HSE06 gives InSnGeTe in R-3m a computed direct gap Eg^dir of 0.31 eV.
PBE gives TiGe2O6 in C2 a computed direct gap Eg^dir of 4.07 eV.
HSE06 gives Ca3YSb3 in C2 a computed direct gap Eg^dir of 1.07 eV.
HSE06 gives Li5OBr3 in Immm a computed direct gap Eg^dir of 5.78 eV.
LAK gives KMgAlP2 in I-4m2 a computed direct gap Eg^dir of 2.37 eV.
HSE06 predicts that TlLaTiO4 in P4/nmm has a computed direct gap Eg^dir of 3.35 eV, a ρ_calc of 6.93 g/cc and a decomposition energy (negative if stable) of 34 meV atom⁻¹.
HSE06 gives La3(B3O6)(BH4)2(BO3)(OH) in Pm a computed direct gap Eg^dir of 5.00 eV, a ρ_calc of 2.93 g/cc and a decomposition energy (negative if stable) of 120 meV atom⁻¹.
r²SCAN predicts that KBa2TaO5 in P4/nmm has a computed direct gap Eg^dir of 3.88 eV.